DFT results

formula  symmetry  functional  remark  mixing energy relative to NbN and TaN in the Pm-3m structure [meV/atom]
NbTa5N6  I4/mmm  hybrid DFT (HSE06)  doubtful: the cell and its end members may not have kept one structure  -9.437